First-principles data

We ran r2SCAN+rVV10 on triclinic CH5Br3SZn [No. 1] and found that its unit cell volume is 781.4 Å³ and its number of atoms in the cell is 44. When monoclinic ordered PbGe0.5Si0.5 [No. 12] is calculated with vdW-DF-cx, the unit cell volume (16 atoms) is 499.7 Å³. We ran optB88-vdW on tetragonal HfTe [No. 129] and found that its unit cell volume is 100.9 Å³ and its number of atoms in the cell is 4. When tetragonal ZnGa2SiAs4 [No. 121] is calculated with rVV10, the unit cell volume is 373.0 Å³ and the number of atoms in the cell is 16. We ran r2SCAN on BaIrO3 [C2/c] and found that its unit cell volume is 822.0 Å³, its number of formula units Z is 12 and its volume per atom is 13.70 Å³. We ran N12 on tetragonal ordered Sn0.5Si0.5O2 [No. 82] and found that its unit cell volume (12 atoms) is 224.6 Å³ and its volume per atom is 18.72 Å³. We ran r2SCAN on Cu2AgZn3 [P4/mmm] and found that its unit cell volume is 80.76 Å³, its number of atoms in the cell is 6 and its volume per atom is 13.46 Å³. When orthorhombic HfTi2O [No. 65] is calculated with BEEF-vdW, the unit cell volume (8 atoms) is 117.7 Å³. When triclinic Sn7SiO8(SO4)8 [No. 2] is calculated with r2SCANh, the unit cell volume is 707.8 Å³ and the number of formula units Z is 1. We ran PBEsol on tetragonal cupric oxide (CuO) [No. 131] and found that its unit cell volume is 42.64 Å³ and its number of atoms in the cell is 4. We ran r2SCAN+rVV10 on monoclinic CsAlPo2 [No. 15] and found that its unit cell volume (Z = 4) is 673.0 Å³ and its volume per atom is 42.06 Å³. We ran LDA on tetragonal V6WMo [No. 123] and found that its unit cell volume is 105.3 Å³ and its number of formula units Z is 1. We ran PET-OMAD-S (machine-learned potential) on CuBSe2 [P3m1] and found that its unit cell volume (Z = 1) is 68.51 Å³ and its volume per atom is 17.13 Å³. When rhombohedral ordered Ga0.6Al0.4P [No. 160] is calculated with PBEsol, the unit cell volume (hexagonal axes, 30 atoms) is 607.7 Å³. When monoclinic ordered InSe0.75S0.25 [No. 8] is calculated with PBE+D3(BJ), the unit cell volume is 904.8 Å³, the number of atoms in the cell is 32 and the volume per atom is 28.27 Å³. We ran r2SCAN on hexagonal LuMn6AlGe5 [No. 183] and found that its unit cell volume (Z = 1) is 189.0 Å³ and its volume per atom is 14.54 Å³. When NaCl-type tin selenide is calculated with PET-OMat-S (machine-learned potential), the unit cell volume (8 atoms) is 222.1 Å³. When trigonal V2Ru [No. 164] is calculated with HSE06, the unit cell volume (6 atoms) is 77.89 Å³. We ran PBEsol on rhombohedral NaMoO2 [No. 166] and found that its unit cell volume (hexagonal axes, 12 atoms) is 122.7 Å³. When orthorhombic CuTaS3 [No. 63] is calculated with r2SCAN, the unit cell volume is 331.2 Å³, the number of atoms in the cell is 20 and the volume per atom is 16.56 Å³. When tetragonal cesium tetrafluoroargentate(III) (CsAgF4) [No. 140] is calculated with r2SCAN, the unit cell volume is 496.8 Å³, the number of formula units Z is 4 and the volume per atom is 20.70 Å³. We ran PET-OMat-S (machine-learned potential) on tetragonal Ca2La4PdPt5 [No. 139] and found that its unit cell volume (Z = 2) is 571.7 Å³. When monoclinic Ag2CdGeS3Se [No. 8] is calculated with PBEsol, the unit cell volume is 368.7 Å³ and the number of formula units Z is 2. We ran r2SCAN+rVV10 on triclinic S3O8 [No. 1] and found that its unit cell volume is 150.6 Å³, its number of atoms in the cell is 11 and its volume per atom is 13.69 Å³.